Simulation summary

| crystal | space group | case | functional | remark | result |
|---|---|---|---|---|---|
| YSc2Pd3 | P4/mmm | - | DFT (r2SCAN) | - | ρ(300 K) 13.2 μΩ cm |
| UReB3 | P63/mmc | - | DFT (r2SCAN) | - | largest on-site spin moment (sphere-integrated) 0.53 Bohr magnetons |
| monoclinic gallium telluride | - | - | r2SCAN+rVV10 | - | centroid of the occupied Te 5p PDOS (E_VBM = 0) -2.76 eV |
| BeB2C2 | Pmmn | temperature: 300, mass of: Be, mass: 24.0 | Boltzmann equation in r2SCAN, with Be's mass set to 24 | - | wave-like tunneling fraction of the lattice thermal conductivity at 300 K from the Boltzmann transport equation in r2SCAN with the mass of one element altered 1.00 %; four-phonon scattering fraction for heat-carrying modes at 300 K from the Boltzmann transport equation with r2SCAN and an altered atomic mass for one element 4.0 %; Λ50 at 300 K (phonon BTE, r2SCAN, mass of one element changed) 45.1 nm; lattice thermal conductivity along the a axis at 300 K from the Boltzmann transport equation in r2SCAN with the atomic mass of one element changed 73.80 W m⁻¹ K⁻¹; b-axis lattice thermal conductivity at 300 K (BTE, r2SCAN) with the atomic mass of one element changed 33.03 W m⁻¹ K⁻¹; κL along c at 300 K (r2SCAN BTE, mass of one atomic species changed) 62.90 W m⁻¹ K⁻¹ |
| TaWSi2 | Amm2 | - | HSE03 | - | lowest zone-center optical phonon frequency (negative if imaginary) 124.6 cm-1 |
| SrAuIn4 | Pmma | - | DFT (r2SCAN) | - | partial DOS of Sr 4d states at EF per eV and Sr atom 0.35; partial DOS of Au 5d states at EF per eV and Au atom 0.087; partial DOS of In 5s states at EF per eV and In atom 0.12; partial DOS of In 5p states at EF per eV and In atom 0.35 |
| Sc5Ni4Pt | P4/mmm | - | DFT (r2SCAN) | - | partial DOS of Sc 3d states at EF per eV and Sc atom 0.52; partial DOS of Ni 3d states at EF per eV and Ni atom 0.47; partial DOS of Pt 5d states at EF per eV and Pt atom 0.21 |
| MgCo2Mn2O8 | Imm2 | - | r2SCAN+U | without LO-TO splitting | maximum zone-center phonon frequency (no LO-TO splitting) 713 cm-1 |
| Sr2MnTeO6 | I4/m | - | DFT (r2SCAN) | not the ground state | CBM effective mass 0.41 m₀ |
| Sr2AgCd | Amm2 | - | DFT (r2SCAN) | - | enthalpy of formation -0.30 eV atom⁻¹ |
| Cu2HgSnSeS3 | Cm | Mg on Cu's site, in the growth that favours it most | r2SCAN with HSE06 band edges | further charges may be stable | formation energy in the +1 charge state with the Fermi level at the valence band maximum -0.09 eV; formation energy in the 0 charge state with the Fermi level at the valence band maximum 0.53 eV |
| Zn3(AsO4)2 (zinc arsenate) | P2_1/c | temp. 300 K | DFT (r2SCAN) | - | phonon thermal conductivity 1.2 W m⁻¹ K⁻¹; isotopically pure lattice thermal conductivity 1.2 W m⁻¹ K⁻¹; lattice contribution to the thermal conductivity with 100 nm grains 1.1 W m⁻¹ K⁻¹; phonon thermal diffusivity Dph 0.52 mm²/s; constant-volume heat capacity 2.34 MJ/(m³ K); specific-heat-weighted anharmonic phonon linewidth in percent of frequency 5.5 |
| Sr2PtAl | R3m | - | r2SCAN+rVV10 | metallic, and in good metals electrons carry most of the heat | Pugh ratio (K/G) 4.14; vl 2.76 km s⁻¹; vt 1.18 km s⁻¹; average acoustic velocity 1.34 km s⁻¹; Debye temperature θD 123 K; κ_min 0.27 W m⁻¹ K⁻¹ |
| MgZnTeSe | R3m | - | the study of doping limits (r2SCAN+rVV10, against HSE06's band edges) | - | n-type Fermi-level pinning position below the conduction band edge 0.27 eV; p-type doping limit above the VBM -0.37 eV |
| Bi3Al5S12 | Ia-3d | - | DFT (r2SCAN) | - | V/N 21.3 Å^3/atom |
| La3PtZn3 | Imm2 | - | DFT (r2SCAN) | - | free-carrier plasma energy without interband screening 2.75 eV; smallest principal Drude plasma energy ħω_p 2.16 eV; lowest plasmon frequency 12.04 eV; plasmonic quality factor −ε1/ε2 at 633 nm 0.54; solar absorptance αs (opaque) 36 %; visible transmittance T_vis at a film thickness of 10 nm 35 % |